Tl2PtI5 (Fmmm, No. 69); r²SCAN+rVV10; states at Fermi level with spin-orbit coupling 0.07 per eV per atom
EuMo2Ge2N (P4/mmm); DFT-r2SCAN; bulk modulus 155 GPa
SrEuCu2Sn4 (Amm2); DFT-r2SCAN; nearest neighbours (Cu–Sn) 2.53 Å; nearest neighbours (Eu–Sn) 3.44 Å; nearest neighbours (Sr–Sn) 3.45 Å
BaRuTeO6 (P312, No. 149); r²SCAN and HSE06; largest longitudinal e 0.17 C/m²; largest longitudinal d 2.4 pC/N; largest shear d 5.3 pC/N; size of hydrostatic d 0.0 pC/N; largest longitudinal g 22.0 mV m/N; largest thickness coupling k2 0.1 %
cubic antiperovskite Ba3BiN; r²SCAN+rVV10; bulk over shear modulus 1.38; longitudinal sound speed 3.59 km/s; transverse sound speed 2.17 km/s; mean sound speed 2.40 km/s; Debye temperature 222 K; minimum lattice thermal conductivity 0.43 W/(m K)
CuMn5Cl12 (C2/m, No. 12); r²SCAN+U+rVV10; field gradient Vzz (Cu) -18.0 ×10²¹ V/m²; field gradient's asymmetry (Cu) 0.03; quadrupole coupling size (Cu) 95.5 MHz; highest NQR line (Cu) 47.8 MHz
WO2 (Fm-3m, No. 225), at a pressure of 10 GPa; DFT-r2SCAN; density of states within about 0.2 eV of the Fermi level 1.465 states/eV per atom; mean Fermi velocity 2.017 10⁵ m/s
CrAu4Mg3 (I4/mmm); SevenNet-l3i5 (machine-learned potential) (remark: not the ground state; doubtful: it relaxed to a cell whose proportions differ from the given one's by over 8%); bulk modulus 83 GPa
monoclinic Ca2Nb2O7, (001) surface, CaO-terminated, with O beneath; DFT-r2SCAN; surface energy 0.51 J/m2
MgCoSnO4 (Imma, No. 74); r²SCAN+U; elastic constant (C44) 88.2 GPa; elastic constant (C55) 75.7 GPa; elastic constant (C66) 44.2 GPa
RbCrGeS3 (P21/m, No. 11); DFT-r2SCAN; volume 23.9 Å³/atom
Y4Fe2Ga5 (P2/m); DFT-r2SCAN; largest spin moment within a sphere 2.45 μB
ZrTiSi (Fmmm, No. 69); PET-OMat-S (machine-learned potential); volume 17.5 Å³/atom
Mg2ZnO3 (Cc, No. 9), under biaxial strain of +2.4% in the (001) plane, other dimensions fixed; DFT-r2SCAN; static dielectric constant 7.0
HgCdSe2 (I-42d); r²SCAN+rVV10; nearest neighbours (Cd–Se) 2.64 Å; nearest neighbours (Hg–Se) 2.66 Å
Ag3Cu3P2S8 (P1, No. 1); DFT-r2SCAN (remark: signs depend on the cell's orientation); piezoelectric strain coefficient (d11) 4.9 pC/N; piezoelectric strain coefficient (d12) -2.0 pC/N; piezoelectric strain coefficient (d13) -3.3 pC/N; piezoelectric strain coefficient (d14) -0.2 pC/N; piezoelectric strain coefficient (d15) -0.4 pC/N; piezoelectric strain coefficient (d16) -1.0 pC/N